Simulation summary

When Hf3InC in Pm-3m is calculated with PBEsol, the density is 12.33 g/cm³ and the density of states at the Fermi level is 0.44 per eV per atom.
We ran r²SCAN on BeOsRu2 in P4/mmm, #123 and found that its net spin moment is 0.00 μB/atom.
When CoCu4La in Cmmm, #65 is calculated with r²SCAN, the density is 8.18 g/cm³, the decomposition energy (negative if stable) is 58 meV atom⁻¹, the cohesive energy per atom is 4.11 eV/atom and the density of states at the Fermi level is 0.54 per eV per atom.
When an atomically thin sheet of PtSSe in P-3m1, #164 (1 layer) is calculated with PBE+D3(BJ), the cleaving energy is 0.59 J m⁻².
We ran r²SCAN on rock-salt LaS in Fm-3m and found that its net spin moment is 0.00 μB/atom.
We ran EAM (force field) on W in Im-3m (+2% biaxial strain in the (111) plane) and found that its strain energy is 22.12 meV atom⁻¹ and its ⟨σ_∥⟩ (tension positive) is 11.82 GPa.
When O8SiSn2W in R3m, #160 (at 1 GPa) is calculated with HSEsol, the calculated energy band gap is 3.05 eV.
We ran r²SCAN+rVV10 on Al2C2Sr in P-3m1, #164 and found that its atomic volume is 14.0 Å^3/atom.
We ran r²SCAN on Cu2NiO3 in C2/m, #12 and found that its atomic volume is 9.6 Å^3/atom.
When K2Li5Sb2 in P-3m1, #164 is calculated with PBEsol, the atomic volume is 27.6 Å^3/atom.
When Ho3WN4 in Pm-3m is calculated with r²SCAN, the density is 11.66 g/cm³ and the decomposition energy (negative if stable) is 236 meV atom⁻¹.
We ran r²SCAN on Al2LiPt in Fm-3m, #225 and found that its density is 7.69 g/cm³, its decomposition energy (negative if stable) is -23 meV atom⁻¹, its cohesive energy per atom is 4.50 eV/atom and its density of states at the Fermi level is 0.23 per eV per atom.
We ran PBEsol on beta-Mg3As2 in P-3m1 and found that its density is 3.521 g/cm³, its avg. NN distance r_NN is 2.665 Å, its unit-cell edge length a is 4.262 Å, its cell length c is 6.680 Å and its ⟨d_NN⟩ (As site, 7-fold coordination) is 2.753 Å. Experiment gives it a = 4.264, c = 6.738 Å (La2O3 type). Experiment gives Mg3As2 (Mn2O3 type, Ia-3) a density of 3.148 g/cm³.
When lanthanum iodide (LaI3) in P63/m, #176 is calculated with PBEsol, the net spin moment is 0.00 μB/atom.
We ran r²SCAN+rVV10, from the optical spectrum on BaMo3Te3 in P63/m, #176 (wavelength: 633, thickness: 10) and found that its Drude plasma frequency is 2.43 eV.
We ran r²SCAN+rVV10 on K2P2Pd in Cmcm, #63 and found that its E_form is -0.41 eV/atom.